Simulation summary

Crystal  Space group  System  Method  Result
C6H16Br6N4O4Re  #2  -  r2SCAN + spin-orbit coupling  spin magnetisation 0.07 T
Au3Ca2Si  #25  constrained to the Sr2Au3Si lattice  hybrid DFT (HSE06)  calculated band gap 0.0 eV
CdK3F6  #14  -  DFT (r2SCAN)  electrons per atom (filled shells, K 3p) 6.0; band centre from the Fermi level (filled shells, K 3p) -10.11 eV; electrons per atom (filled shells, Cd 4d) 9.7; band centre from the Fermi level (filled shells, Cd 4d) -5.69 eV; electrons per atom (filled shells, F 2p) 5.7; band centre from the Fermi level (filled shells, F 2p) -1.57 eV
Pm-3m Sc3InN(111) on 6H SiC(0001)B  -  -  r2SCAN+rVV10  shortest distance across 1.91 Å; interface dipole -0.21 eV